Calculated properties

We ran DFT (r2SCAN) on CuIn₂S₃Cl (R3̄m, rhombohedral) and found that its mean net atomic charge of Cu from Bader analysis is 0.56 e, its mean net atomic charge of In from Bader analysis is 1.46 e, its mean net atomic charge of S from Bader analysis is -0.93 e and its mean net atomic charge of Cl from Bader analysis is -0.67 e.
When holes in the valence band of hafnium zirconate (HfZrO₄) (P4/nbm, tetragonal) is calculated with r2SCAN + SOC, the thermopower at 600 K for a doping level of 1e+18 cm⁻³ is 892 μV/K, the thermopower at 600 K for a doping level of 1e+19 cm⁻³ is 693 μV/K, the thermopower at 600 K for a doping level of 1e+20 cm⁻³ is 495 μV/K and the thermopower at 600 K for a doping level of 1e+21 cm⁻³ is 298 μV/K.
We ran DFT (r2SCAN) on the YCu₂/AlGaN₂(101̄0) metal-semiconductor junction and found that its areal energy density of the interface is 0.06 J m-2.
When PdSbAs₂ (C2/m, monoclinic) is calculated with DFT (r2SCAN), the average Bader volume per Pd atom is 19.1 Å³, the average Bader volume per Sb atom is 23.1 Å³ and the average Bader volume per As atom is 20.7 Å³.
We ran DFT (r2SCAN) on La2YMnS5 (Cmc21) and found that its maximum integrated spin magnetization within an atomic sphere is 3.96 μ_B and its energy change from the most favourable altermagnetic order to the most favourable competing order is -57 meV per magnetic atom.
When LuNi4Au (F-43m) is calculated with DFT (r2SCAN), the 5d-projected local density of states at the Fermi level per eV per lutetium atom is 0.48, the 4f-projected local density of states at the Fermi level per eV per lutetium atom is 0.007, the 3d-projected local density of states at the Fermi level per eV per nickel atom is 1.00 and the 5d-projected local density of states at the Fermi level per eV per gold atom is 0.093.
We ran DFT (r2SCAN) on Y₂NiCu₄Ga₃ (P4̄m2, tetragonal) and found that its cell volume per atom is 16.4 Å³ per atom.
We ran DFT (r2SCAN) on CaTa₆O₁₂ (Imm2, orthorhombic) and found that its net magnetization is 0.00 μB per atom.